First-principles data

HSE06 predicts that the (101) surface of PtSe (space group P42/mmc) (ending in Se over 2 Pt, from the bulk band edges) has a conduction band minimum below the vacuum level of 5.09 eV.
r2SCAN predicts that Ba2LaBiO6 (space group C2/m, No. 12) has a me* of 0.50 mₑ.
r²SCAN and r²SCAN+rVV10 gives InSnO2F (space group P4mm, No. 99) a highest infrared-active longitudinal optical mode frequency of 646 cm^-1.
r²SCAN+rVV10 predicts that RbTcCl6 (space group R-3m, No. 166) has an interband part of Im ε(ω) at a photon energy of 3 eV of 3.3 and an interband part of Im ε(ω) at a photon energy of 5 eV of 2.4.
r2SCAN predicts that Lu6Hf3N10 (space group C2/m, No. 12) has a formation enthalpy of -1.98 eV/atom.
HSEsol gives Cd31SiSe24S8 (space group Cm) a volume per atom of 27.1 Å³/atom.
r²SCAN+rVV10 with HSE06 band edges gives a Te-site vacancy in BiTeI (bismuth telluride iodide) (space group P2_1/m, No. 11) (remark: further charges may be stable) a transition level ε(+2/0) measured from the VBM of 0.48 eV, a transition level ε(+2/0) measured down from the CBM of 1.25 eV, a transition level ε(0/-2) measured from the VBM of 1.25 eV and a transition level ε(0/-2) measured down from the CBM of 0.48 eV.
r²SCAN+SOC gives In2PdNi (space group P4/mmm, No. 123) ([001]–[100] shear strain: +4.5%) a near-Fermi-level density of states (DOS, window half-width ≈ 0.2 eV) of 0.380 states/eV per atom, a mean Fermi velocity ⟨vF⟩ of 8.243 10⁵ m/s, a strain energy Es of 6.279 meV atom⁻¹ and a τ_shear of 2.809 GPa.
PBEsol predicts that Pb3CdTe4 (space group Cmmm, No. 65) (remark: without LO-TO splitting) has an ω_max(Γ) of 114 cm^-1.
r2SCAN gives CdZn3In2Al2As4S4 (space group P1, No. 1) a theoretical min. direct gap of 1.37 eV.
r²SCAN+rVV10 gives PdInBi (space group Cmcm, No. 63) a density of states at the Fermi energy including spin-orbit interaction of 0.39 per eV per atom.
r2SCAN gives Sc4Pt2In5 (space group P2/m, No. 10) an interband part of Im ε(ω) at a photon energy of 0.5 eV of 74, an interband part of Im ε(ω) at a photon energy of 0.75 eV of 47, an interband part of Im ε(ω) at a photon energy of 1 eV of 37, an interband part of Im ε(ω) at a photon energy of 1.25 eV of 31, an interband part of Im ε(ω) at a photon energy of 1.5 eV of 26 and an interband part of Im ε(ω) at a photon energy of 2 eV of 17.
r2SCAN predicts that MgZrN2 (space group I4_1/amd, No. 141) has a heat capacity per unit mass at constant volume and 298 K of 0.530 J/(g K).
r2SCAN gives RhPt2Cu (space group I4/mmm) a principal component of the electric field gradient at the rhodium site of 1.67 ×10²¹ V/m², a rhodium electric field gradient (EFG) asymmetry parameter of 0.00, a principal component of the electric field gradient at the copper site of 1.36 ×10²¹ V/m², a copper electric field gradient (EFG) asymmetry parameter of 0.00, an absolute value of the nuclear quadrupole coupling constant of copper of 7.25 MHz and a highest NQR transition frequency for Cu of 3.63 MHz.
r2SCAN gives Co2Ni2Ir (space group C2/m, No. 12) a lightness in the CIE L*a*b* color space of 84, a colour parameter a* of 1, a b* of 1 and a CIELAB chroma C* of 1.
r2SCAN predicts that HfV3Ga2N2 (space group P3m1, No. 156) has a V–N nearest-neighbor distance of 2.01 angstrom, a Hf–N nearest-neighbor distance of 2.20 angstrom and a V–Ga nearest-neighbor distance of 2.69 angstrom.
HSE06+SOC predicts that p-type conduction in BaSrTi2O6 (BST50) (space group I4mm, No. 107) has a (PF/τ)_max (300 K) of 13 ×10¹⁰ W/(m K² s), a (PF/τ)_max (600 K) of 39 ×10¹⁰ W/(m K² s) and a (PF/τ)_max (900 K) of 67 ×10¹⁰ W/(m K² s).
AM05 predicts that MgCd3O4 (space group Pmmm, No. 47) ((001) in-plane biaxial strain of +1.5%) has a volume per atom of 12.4 Å³/atom.
r2SCAN gives Sr2V2O4(SeO3)3 (space group P2_1/c, No. 14) an n-type DOS effective mass of 9.8 mₑ, a CB effective density of states at 300 K of 7.7e+20 cm⁻³, a spacing of the two lowest CBs of 0.00 eV, a hole effective mass mh* of 26 mₑ, a density-of-states mass md* for holes of 14 mₑ and an effective density of states at the valence band edge at 300 K of 1.4e+21 cm⁻³.
r2SCAN predicts that CaYP7O20 (space group C2/c, No. 15) (remark: without LO-TO splitting) has an ω_max(Γ) of 1384 cm^-1.
r²SCAN+rVV10 predicts that Cs4La3USe8 (space group R-3m, No. 166) has a principal component of the electric field gradient at the lanthanum site of 4.63 ×10²¹ V/m², a lanthanum electric field gradient (EFG) asymmetry parameter of 0.08, an absolute value of the nuclear quadrupole coupling constant of lanthanum of 23.1 MHz and a highest NQR transition frequency for La of 4.94 MHz.
LDA predicts that Pb3Nb2O8 (space group R-3m) (remark: doubtful: it includes the strain energy of another functional's geometry) has a formation enthalpy of -2.20 eV/atom.
r2SCAN predicts that Ca5Ge2Bi (space group I4/mcm) has a number of interstitial electrons per formula unit of 0.34.
r²SCAN+DMFT at 600 K with a fixed double counting predicts that CoPdSb2 (space group P-3m1, No. 164) (double counting: fixed, bands: r2scan, kelvin: 600) has a magnetic-ion share of the DMFT DOS at the gap edge where that share is smaller (0 if gapless or if a wide band sets the gap) of 0.00 %.
r²SCAN+rVV10 predicts that a MoSe2/PbFI van der Waals heterostructure has an adhesion energy of 12.73 meV/Å², an interlayer spacing of 3.683 angstrom and an interface dipole of 0.137 eV.
r2SCAN gives MnAmS3 (space group Pnma) a principal component of the electric field gradient at the manganese site of 1.55 ×10²¹ V/m², a manganese electric field gradient (EFG) asymmetry parameter of 0.59, an absolute value of the nuclear quadrupole coupling constant of manganese of 12.3 MHz and a highest NQR transition frequency for Mn of 3.50 MHz.
r2SCAN gives MnTaMoO6 (space group P42nm) a Néel point of 208 K, a mean-field critical temperature of 314 K, a bandwidth of the spin-wave dispersion of 182 meV, a maximum magnon velocity v_max of 11 km/s and a lowest magnon velocity of 9.0 km/s.
r²SCAN+U gives LiFePtO4 (space group Imma, No. 74) a shear modulus G of 57.4 GPa, a Young's modulus of 149 GPa, a Poisson coefficient of 0.29, a theoretical density of 6.92 g/cm^3, a hydrostatic bulk modulus of 120 GPa and a universal elastic anisotropy index of 0.27.
r2SCAN gives NiZn7 (space group Fm-3m, No. 225) a formation enthalpy of -0.06 eV/atom.
PBEsol predicts that a neutral Sc-site vacancy (site 2 of 3) in Sc3InN4 (space group Cmmm, No. 65) (32-atom cell, chemical potentials of the pure elements) (remark: doubtful) has a formation enthalpy of 9.35 eV.
HSE06 predicts that migration of the S interstitial in zinc-blende aluminum arsenide (space group F-43m, No. 216) (charge state 0) has a 3D migration energy barrier Em of 0.92 eV.
r²SCAN+rVV10 predicts that CsTlHgBr6 (space group P312, No. 149) has a Tl–Br nearest-neighbor distance of 2.76 angstrom, a Hg–Br nearest-neighbor distance of 2.81 angstrom and a Cs–Br nearest-neighbor distance of 3.56 angstrom.